[DFT-r2SCAN] magnesium mercury sulfide (MgHgS2) (P-4m2, tetragonal): highest longitudinal-optic (LO) polar mode frequency = 382 cm⁻¹
[DFT-r2SCAN] half-Heusler YAuSn (F-43m, cubic): highest longitudinal-optic (LO) polar mode frequency = 169 cm⁻¹
[DFT-r2SCAN] sodium sulfide (NaS2) (I-42d, tetragonal): highest longitudinal-optic (LO) polar mode frequency = 470 cm⁻¹
[DFT-r2SCAN] silver magnesium vanadium oxide (AgMgVO4) (Pnma, orthorhombic): highest longitudinal-optic (LO) polar mode frequency = 925 cm⁻¹
[DFT-r2SCAN] RuSeS (P2_13, cubic): highest longitudinal-optic (LO) polar mode frequency = 382 cm⁻¹
[r2SCAN and HSE06] SrAg(SeO3)2 (C2/c, monoclinic): highest longitudinal-optic (LO) polar mode frequency = 861 cm⁻¹
[DFT-r2SCAN] ZnSnF6 (R-3): highest longitudinal-optic (LO) polar mode frequency = 637 cm⁻¹
[DFT-r2SCAN] MgInAlF6 (P312): highest longitudinal-optic (LO) polar mode frequency = 683 cm⁻¹
[r2SCAN and PBEsol+U] indium molybdenum sulfide (InMo4S8) (F-43m, cubic): highest longitudinal-optic (LO) polar mode frequency = 457 cm⁻¹
[DFT-r2SCAN] intermetallic TaMnCoGa (F-43m, cubic): highest longitudinal-optic (LO) polar mode frequency = 315 cm⁻¹
[r2SCAN and r2SCAN+rVV10] lanthanum gold sulfide (LaAuS2) (Pnnm, orthorhombic): highest longitudinal-optic (LO) polar mode frequency = 341 cm⁻¹
[r2SCAN and r2SCAN+rVV10] In2TeSe (P-6m2, hexagonal): highest longitudinal-optic (LO) polar mode frequency = 191 cm⁻¹
[DFT-r2SCAN] Zn2SnGeAs4 (I-4, tetragonal): highest longitudinal-optic (LO) polar mode frequency = 268 cm⁻¹
[r2SCAN and r2SCAN+rVV10] AgBiSnS4 (Imma): highest longitudinal-optic (LO) polar mode frequency = 317 cm⁻¹
[DFT-r2SCAN] CuAsP (P21/c): highest longitudinal-optic (LO) polar mode frequency = 365 cm⁻¹
[r2SCAN and r2SCAN+rVV10] As2Te2S (P-1): highest longitudinal-optic (LO) polar mode frequency = 370 cm⁻¹
[DFT-r2SCAN] AuOCl (R-3, rhombohedral): highest longitudinal-optic (LO) polar mode frequency = 641 cm⁻¹
[DFT-r2SCAN] La4As2O4S5 (P1, triclinic): highest longitudinal-optic (LO) polar mode frequency = 517 cm⁻¹
[DFT-r2SCAN] Cs2Al2Sb2O7 (P-3m1, trigonal): highest longitudinal-optic (LO) polar mode frequency = 1036 cm⁻¹
[r2SCAN+U and HSE06] zinc nickel oxide (ZnNi4O5) (Immm, orthorhombic): highest longitudinal-optic (LO) polar mode frequency = 588 cm⁻¹
[DFT-r2SCAN] magnesium tin fluoride (MgSnF6) (R-3, rhombohedral): highest longitudinal-optic (LO) polar mode frequency = 667 cm⁻¹
[PBEsol+U] strontium nickel iridium oxide (Sr3NiIrO6) (R-3c, rhombohedral): highest longitudinal-optic (LO) polar mode frequency = 628 cm⁻¹
[r2SCAN and r2SCAN+rVV10] Ba2TeF2 (I4/mmm, tetragonal): highest longitudinal-optic (LO) polar mode frequency = 337 cm⁻¹
[DFT-r2SCAN] tetragonal AgGaS2: highest longitudinal-optic (LO) polar mode frequency = 390 cm⁻¹
[DFT-r2SCAN] zinc tin tungsten oxide (ZnSnWO6) (P-31c, trigonal): highest longitudinal-optic (LO) polar mode frequency = 792 cm⁻¹
[r2SCAN+U and HSE06] gallium chromium molybdenum oxide (GaCrMoO6) (P4_2nm, tetragonal): highest longitudinal-optic (LO) polar mode frequency = 811 cm⁻¹